Computed values

Holes in ZnMoN2 in P63mc was studied in HSE06 + SOC, where its peak thermoelectric power factor per relaxation time at 300 K equals 2.9 ×10¹⁰ W/(m K² s).
Within HSE06 + SOC, positive charge carriers (holes) in calcium orthovanadate in C2/m, monoclinic is found to have a peak thermoelectric power factor per relaxation time at 300 K of 12 ×10¹⁰ W/(m K² s), a peak thermoelectric power factor per relaxation time at 600 K of 24 ×10¹⁰ W/(m K² s) and a peak thermoelectric power factor per relaxation time at 900 K of 28 ×10¹⁰ W/(m K² s).
Within r2SCAN + SOC, positive charge carriers (holes) in BaZn(BO3)F in P-6, hexagonal is found to have a peak thermoelectric power factor per relaxation time at 300 K of 19 ×10¹⁰ W/(m K² s), a peak thermoelectric power factor per relaxation time at 600 K of 34 ×10¹⁰ W/(m K² s) and a peak thermoelectric power factor per relaxation time at 900 K of 36 ×10¹⁰ W/(m K² s).
Within r2SCAN + SOC, positive charge carriers (holes) in BPSe4 in I-4, tetragonal is found to have a highest power factor normalised by the relaxation time at 300 K with a Seebeck coefficient of magnitude no less than 100 microvolts per K of 2.8 ×10¹⁰ W/(m K² s).
Electrons in K2ZrO3 in Pnma was studied in r2SCAN + SOC, where its peak thermoelectric power factor per relaxation time at 300 K equals 3.1 ×10¹⁰ W/(m K² s), its peak thermoelectric power factor per relaxation time at 600 K equals 8.7 ×10¹⁰ W/(m K² s) and its peak thermoelectric power factor per relaxation time at 900 K equals 16 ×10¹⁰ W/(m K² s).
Conduction-band electrons in BaF4 in P21/m, monoclinic was studied in r2SCAN + SOC, where its peak thermoelectric power factor per relaxation time at 300 K equals 57 ×10¹⁰ W/(m K² s), its peak thermoelectric power factor per relaxation time at 600 K equals 41 ×10¹⁰ W/(m K² s) and its peak thermoelectric power factor per relaxation time at 900 K equals 30 ×10¹⁰ W/(m K² s).
Within HSE06 + SOC, positive charge carriers (holes) in SrCaO2 in R-3m, rhombohedral is found to have a peak thermoelectric power factor per relaxation time at 300 K of 24 ×10¹⁰ W/(m K² s), a peak thermoelectric power factor per relaxation time at 600 K of 72 ×10¹⁰ W/(m K² s) and a peak thermoelectric power factor per relaxation time at 900 K of 110 ×10¹⁰ W/(m K² s).
Within HSE06 + SOC, positive charge carriers (holes) in MgPd2PtO6 in Cmmm, orthorhombic is found to have a peak thermoelectric power factor per relaxation time at 300 K of 21 ×10¹⁰ W/(m K² s), a peak thermoelectric power factor per relaxation time at 600 K of 45 ×10¹⁰ W/(m K² s) and a peak thermoelectric power factor per relaxation time at 900 K of 60 ×10¹⁰ W/(m K² s).
Positive charge carriers (holes) in bismuth selenoiodide in Pnma, orthorhombic was studied in r2SCAN + SOC (remark: The undoped crystal's own electrons and holes change the coefficient by 10 μV/K or more up to 10¹⁸ per cm³ at 900 K, and the second set's often at heavier doping and lower temperature too. Those values hang on the gap, and on giving electrons and holes the same relaxation time. r2SCAN usually makes a gap too narrow. HSE06 gives these bands a gap of 1.39 eV), where its peak thermoelectric power factor per relaxation time at 300 K equals 12 ×10¹⁰ W/(m K² s), its peak thermoelectric power factor per relaxation time at 600 K equals 23 ×10¹⁰ W/(m K² s) and its peak thermoelectric power factor per relaxation time at 900 K equals 33 ×10¹⁰ W/(m K² s).
Within HSE06 + SOC, positive charge carriers (holes) in ZnZrNb2O8 in P2, monoclinic is found to have a peak thermoelectric power factor per relaxation time at 300 K of 14 ×10¹⁰ W/(m K² s), a peak thermoelectric power factor per relaxation time at 600 K of 23 ×10¹⁰ W/(m K² s) and a peak thermoelectric power factor per relaxation time at 900 K of 25 ×10¹⁰ W/(m K² s).
Conduction-band electrons in Ba2VO2F5 in P-1, triclinic was studied in r2SCAN + SOC (remark: The electrons are so heavy that they may hop rather than move in bands, which the calculation assumes), where its peak thermoelectric power factor per relaxation time at 300 K equals 1.4 ×10¹⁰ W/(m K² s), its peak thermoelectric power factor per relaxation time at 600 K equals 0.89 ×10¹⁰ W/(m K² s) and its peak thermoelectric power factor per relaxation time at 900 K equals 0.70 ×10¹⁰ W/(m K² s).
Within HSE06 + SOC, positive charge carriers (holes) in La3ONSe2 in C2/m, monoclinic is found to have a peak thermoelectric power factor per relaxation time at 300 K of 8.3 ×10¹⁰ W/(m K² s), a peak thermoelectric power factor per relaxation time at 600 K of 13 ×10¹⁰ W/(m K² s) and a peak thermoelectric power factor per relaxation time at 900 K of 17 ×10¹⁰ W/(m K² s).
Within HSE06 + SOC, electrons in HfNBr in Pmmn is found to have a peak thermoelectric power factor per relaxation time at 300 K of 6.8 ×10¹⁰ W/(m K² s), a peak thermoelectric power factor per relaxation time at 600 K of 13 ×10¹⁰ W/(m K² s) and a peak thermoelectric power factor per relaxation time at 900 K of 18 ×10¹⁰ W/(m K² s).
Positive charge carriers (holes) in SrYCuSe2S in Cmcm, orthorhombic was studied in HSE06 + SOC, where its peak thermoelectric power factor per relaxation time at 300 K equals 6.0 ×10¹⁰ W/(m K² s), its peak thermoelectric power factor per relaxation time at 600 K equals 19 ×10¹⁰ W/(m K² s) and its peak thermoelectric power factor per relaxation time at 900 K equals 35 ×10¹⁰ W/(m K² s).
Within r2SCAN + SOC, conduction-band electrons in CaBi6V4O20 in P-1, triclinic (remark: The electrons are so heavy that they may hop rather than move in bands, which the calculation assumes) is found to have a peak thermoelectric power factor per relaxation time at 300 K of 5.2 ×10¹⁰ W/(m K² s), a peak thermoelectric power factor per relaxation time at 600 K of 4.5 ×10¹⁰ W/(m K² s) and a peak thermoelectric power factor per relaxation time at 900 K of 4.5 ×10¹⁰ W/(m K² s).
Within HSE06 + SOC, conduction-band electrons in Ba2AuAs in Fm-3m, cubic is found to have a peak thermoelectric power factor per relaxation time at 300 K of 18 ×10¹⁰ W/(m K² s), a peak thermoelectric power factor per relaxation time at 600 K of 46 ×10¹⁰ W/(m K² s) and a peak thermoelectric power factor per relaxation time at 900 K of 78 ×10¹⁰ W/(m K² s).
Within HSE06 + SOC, positive charge carriers (holes) in pyrite-type palladium diarsenide is found to have a peak thermoelectric power factor per relaxation time at 300 K of 14 ×10¹⁰ W/(m K² s), a peak thermoelectric power factor per relaxation time at 600 K of 47 ×10¹⁰ W/(m K² s) and a peak thermoelectric power factor per relaxation time at 900 K of 69 ×10¹⁰ W/(m K² s).
Within r2SCAN + SOC, conduction-band electrons in zinc hexafluorogermanate in R-3, rhombohedral is found to have a peak thermoelectric power factor per relaxation time at 300 K of 3.1 ×10¹⁰ W/(m K² s), a peak thermoelectric power factor per relaxation time at 600 K of 8.6 ×10¹⁰ W/(m K² s) and a peak thermoelectric power factor per relaxation time at 900 K of 16 ×10¹⁰ W/(m K² s).
Within r2SCAN + SOC, conduction-band electrons in Ba2ZrGeO6 in Fm-3m, cubic is found to have a highest power factor normalised by the relaxation time at 300 K with a Seebeck coefficient of magnitude no less than 100 microvolts per K of 16 ×10¹⁰ W/(m K² s).
Positive charge carriers (holes) in BaCa2MgSi2O8 in P-3m1, trigonal was studied in r2SCAN + SOC, where its peak thermoelectric power factor per relaxation time at 300 K equals 13 ×10¹⁰ W/(m K² s), its peak thermoelectric power factor per relaxation time at 600 K equals 26 ×10¹⁰ W/(m K² s) and its peak thermoelectric power factor per relaxation time at 900 K equals 33 ×10¹⁰ W/(m K² s).
Within r2SCAN + SOC, conduction-band electrons in silver cadmium iodide in I-42m, tetragonal is found to have a peak thermoelectric power factor per relaxation time at 300 K of 2.0 ×10¹⁰ W/(m K² s), a peak thermoelectric power factor per relaxation time at 600 K of 5.5 ×10¹⁰ W/(m K² s) and a peak thermoelectric power factor per relaxation time at 900 K of 9.7 ×10¹⁰ W/(m K² s).
Positive charge carriers (holes) in La2CuSbS5 in Ima2, orthorhombic was studied in r2SCAN + SOC, where its peak thermoelectric power factor per relaxation time at 300 K equals 16 ×10¹⁰ W/(m K² s), its peak thermoelectric power factor per relaxation time at 600 K equals 19 ×10¹⁰ W/(m K² s) and its peak thermoelectric power factor per relaxation time at 900 K equals 18 ×10¹⁰ W/(m K² s).
Within r2SCAN + SOC, conduction-band electrons in silver hexafluorogermanate in P21/c, monoclinic is found to have a peak thermoelectric power factor per relaxation time at 300 K of 2.9 ×10¹⁰ W/(m K² s), a peak thermoelectric power factor per relaxation time at 600 K of 8.2 ×10¹⁰ W/(m K² s) and a peak thermoelectric power factor per relaxation time at 900 K of 15 ×10¹⁰ W/(m K² s).
Within r2SCAN + SOC, conduction-band electrons in CaInBr3 in Cmcm, orthorhombic is found to have a peak thermoelectric power factor per relaxation time at 300 K of 13 ×10¹⁰ W/(m K² s), a peak thermoelectric power factor per relaxation time at 600 K of 30 ×10¹⁰ W/(m K² s) and a peak thermoelectric power factor per relaxation time at 900 K of 42 ×10¹⁰ W/(m K² s).
Within HSE06 + SOC, positive charge carriers (holes) in K3BaCu7S6 in C2/m, monoclinic is found to have a peak thermoelectric power factor per relaxation time at 300 K of 9.9 ×10¹⁰ W/(m K² s), a peak thermoelectric power factor per relaxation time at 600 K of 22 ×10¹⁰ W/(m K² s) and a peak thermoelectric power factor per relaxation time at 900 K of 31 ×10¹⁰ W/(m K² s).
Within r2SCAN + SOC, positive charge carriers (holes) in CaZn2As2 in P-3m1, trigonal (remark: The undoped crystal's own electrons and holes change the coefficient by 10 μV/K or more up to 10¹⁸ per cm³ at 900 K, and the second set's often at heavier doping and lower temperature too. Those values hang on the gap, and on giving electrons and holes the same relaxation time. r2SCAN usually makes a gap too narrow. HSE06 gives these bands a gap of 1.18 eV) is found to have a highest power factor normalised by the relaxation time at 300 K with a Seebeck coefficient of magnitude no less than 100 microvolts per K of 4.3 ×10¹⁰ W/(m K² s), a highest power factor normalised by the relaxation time at 600 K with a Seebeck coefficient of magnitude no less than 100 microvolts per K of 15 ×10¹⁰ W/(m K² s) and a highest power factor normalised by the relaxation time at 900 K with a Seebeck coefficient of magnitude no less than 100 microvolts per K of 34 ×10¹⁰ W/(m K² s).
Conduction-band electrons in HZO in P21, monoclinic was studied in HSE06 + SOC, where its peak thermoelectric power factor per relaxation time at 300 K equals 22 ×10¹⁰ W/(m K² s), its peak thermoelectric power factor per relaxation time at 600 K equals 40 ×10¹⁰ W/(m K² s) and its peak thermoelectric power factor per relaxation time at 900 K equals 48 ×10¹⁰ W/(m K² s).
Holes in NaCaSiO3(OH) in P21 was studied in HSE06 + SOC (remark: The holes are so heavy that they may hop rather than move in bands, which the calculation assumes), where its peak thermoelectric power factor per relaxation time at 300 K equals 14 ×10¹⁰ W/(m K² s), its peak thermoelectric power factor per relaxation time at 600 K equals 18 ×10¹⁰ W/(m K² s) and its peak thermoelectric power factor per relaxation time at 900 K equals 17 ×10¹⁰ W/(m K² s).
Within HSE06 + SOC, positive charge carriers (holes) in MgCdO2 in Cm, monoclinic is found to have a peak thermoelectric power factor per relaxation time at 300 K of 16 ×10¹⁰ W/(m K² s), a peak thermoelectric power factor per relaxation time at 600 K of 23 ×10¹⁰ W/(m K² s) and a peak thermoelectric power factor per relaxation time at 900 K of 30 ×10¹⁰ W/(m K² s).
Holes in BaRh2Si9 in C2/c was studied in HSE06 + SOC, where its peak thermoelectric power factor per relaxation time at 300 K equals 20 ×10¹⁰ W/(m K² s), its peak thermoelectric power factor per relaxation time at 600 K equals 43 ×10¹⁰ W/(m K² s) and its peak thermoelectric power factor per relaxation time at 900 K equals 56 ×10¹⁰ W/(m K² s).
Within r2SCAN + SOC, positive charge carriers (holes) in CrGa4 in Im-3m, cubic (remark: The undoped crystal's own electrons and holes change the coefficient by 10 μV/K or more up to 10²¹ per cm³ at 300 K, up to 10²¹ at 600 K and up to 10²¹ at 900 K, and the second set's often at heavier doping and lower temperature too. Those values hang on the overlap, and on giving electrons and holes the same relaxation time. HSE06 gives these bands no gap) is found to have a peak thermoelectric power factor per relaxation time at 300 K of 7.4 ×10¹⁰ W/(m K² s), a peak thermoelectric power factor per relaxation time at 600 K of 28 ×10¹⁰ W/(m K² s) and a peak thermoelectric power factor per relaxation time at 900 K of 47 ×10¹⁰ W/(m K² s).
Within HSE06 + SOC, conduction-band electrons in MgTiN2 in Pnma, orthorhombic is found to have a peak thermoelectric power factor per relaxation time at 300 K of 6.5 ×10¹⁰ W/(m K² s), a peak thermoelectric power factor per relaxation time at 600 K of 16 ×10¹⁰ W/(m K² s) and a peak thermoelectric power factor per relaxation time at 900 K of 26 ×10¹⁰ W/(m K² s).